Calculated properties

With r2SCAN, we obtain for La<sub>4</sub>AgGa<sub>3</sub> (space group #123) an energy above the hull (EAH) of 50 meV per atom, a cohesion energy of 3.92 eV atom⁻¹, a DOS(E<sub>F</sub>) of 0.69 per eV per atom, a band value of the electronic specific heat coefficient of 12.96 mJ/(mol K²) and a density ρ of 6.66 g/cm³.

Calculations on V<sub>2</sub>AlSb<sub>3</sub> (space group #115) with r2SCAN yield an energy above the hull (EAH) of 169 meV per atom, a cohesion energy of 3.53 eV atom⁻¹, a DOS(E<sub>F</sub>) of 0.22 per eV per atom, a band value of the electronic specific heat coefficient of 3.12 mJ/(mol K²), a density ρ of 7.30 g/cm³ and a formation energy with SOC of -0.102 eV atom⁻¹.

With r2SCAN, we obtain for Ti<sub>2</sub>TaAu (space group #123) an energy above the hull (EAH) of 61 meV per atom, a cohesion energy of 5.44 eV atom⁻¹, a DOS(E<sub>F</sub>) of 0.93 per eV per atom, a band value of the electronic specific heat coefficient of 8.80 mJ/(mol K²), a density ρ of 11.57 g/cm³ and a formation energy with SOC of -0.282 eV atom⁻¹.

Calculations on AgCuHgSnS<sub>4</sub> (space group #82) with a learned potential, harmonic, at constant volume, on a structure that the potential relaxed and DFT didn't yield a constant-volume heat capacity C<sub>V</sub> at 298 K (MLIP, harmonic approximation) of 183.2 J/(mol K).

With r2SCAN, we obtain for PtSn<sub>4</sub> (space group #68) an energy above the hull (EAH) of 43 meV per atom, a cohesion energy of 3.96 eV atom⁻¹, a DOS(E<sub>F</sub>) of 0.29 per eV per atom, a band value of the electronic specific heat coefficient of 3.40 mJ/(mol K²), a density ρ of 9.29 g/cm³ and a formation energy with SOC of -0.206 eV atom⁻¹.

Calculations on Si<sub>26.9</sub>Ca<sub>9.2</sub>B<sub>2.3</sub>O<sub>51.7</sub>N<sub>9.9</sub> glass with r2SCAN+rVV10 (remark: a learned potential made the glass) yield a phonon entropy at 300 K of 1.79 k_B per atom and a vibrational zero-point energy of 98.1 meV per atom.

Calculations on LaNi<sub>2</sub> (space group #12) with r2SCAN yield an energy above the hull (EAH) of 38 meV per atom, a cohesion energy of 4.65 eV atom⁻¹, a DOS(E<sub>F</sub>) of 0.80 per eV per atom, a band value of the electronic specific heat coefficient of 5.61 mJ/(mol K²) and a density ρ of 7.66 g/cm³. Experiment gives LaNi2 (phase not stated) a Sommerfeld coefficient of 12.519 mJ/(mol K²) (low-temperature heat capacity).

Calculations on germanium-antimony-tellurium-selenium glass (14 at.% Ge, 16 at.% Sb, 17 at.% Te and 53 at.% Se) with r2SCAN+rVV10 (remark: a learned potential made the glass) yield a phonon entropy at 300 K of 5.30 k_B per atom and a vibrational zero-point energy of 23.8 meV per atom.

Calculations on EuCd<sub>2</sub> (space group #74) with r2SCAN yield an energy above the hull (EAH) of 0.0 meV per atom, a cohesion energy of 1.82 eV atom⁻¹, a DOS(E<sub>F</sub>) of 0.74 per eV per atom, a band value of the electronic specific heat coefficient of 5.22 mJ/(mol K²) and a density ρ of 7.62 g/cm³.

Calculations on CSi<sub>11</sub> (space group #25) with PET-OMAD-S (machine-learned potential) yield a lowest zone-center optical phonon frequency (negative if imaginary) of 98.32 cm-1, a linear CTE α<sub>avg</sub> (300 K) of 1.694 ×10⁻⁶ K⁻¹, an overall Grueneisen parameter (T = 300 K) of 0.277, a heat capacity at constant pressure (300 K) of 233.4 J/(mol K) and an entropy (298.15 K) of 232.0 J/(mol K).

With r2SCAN, we obtain for K<sub>3</sub>Y(BO<sub>3</sub>)<sub>2</sub> (space group #58) a vibrational contribution to the entropy at 50 K of 26 J/(mol K), a vibrational contribution to the entropy at 100 K of 84 J/(mol K), a vibrational contribution to the entropy at 200 K of 190 J/(mol K), a vibrational contribution to the entropy at 298 K of 269 J/(mol K), a vibrational contribution to the entropy at 600 K of 438 J/(mol K) and a vibrational contribution to the entropy at 1000 K of 578 J/(mol K).

Calculations on Ca<sub>2</sub>Pd<sub>4</sub>GaSb<sub>3</sub> (space group #115) with r2SCAN yield an energy above the hull (EAH) of 55 meV per atom, a cohesion energy of 3.87 eV atom⁻¹, a DOS(E<sub>F</sub>) of 0.48 per eV per atom, a band value of the electronic specific heat coefficient of 11.4 mJ/(mol K²), a density ρ of 7.29 g/cm³ and a formation energy with SOC of -0.766 eV atom⁻¹.